| compound | space group | system | theory | formation energy of interstitial H⁺ with the Fermi level at the valence band maximum (H2 gas reference) [eV] |
|---|---|---|---|---|
| TaV2SbO10 | P2_1/c | point defect H(i) | the study of a defect (r²SCAN+rVV10, against HSE06's band edges) | -2.92 |